Simulation summary

compound; symmetry; functional; result
CaAg2NpCl8; P2/m; r2SCAN+rVV10; sizes of spin moments (with spin-orbit coupling, Np) 2.74 μB
Ta3TiMo2Pt2; I4mm; mBEEF; energy of formation -0.5 eV/atom
FrK2Au3Bi2; R-3m; DFT-HSE06; "theoretical least direct gap 1.35 eV; theoretical band gap with spin-orbit coupling 0.98 eV; theoretical least direct gap with spin-orbit coupling 0.98 eV"
KSrAs; P4/nmm; DFT-r2SCAN; relative energy of the half-Heusler form 31 meV per atom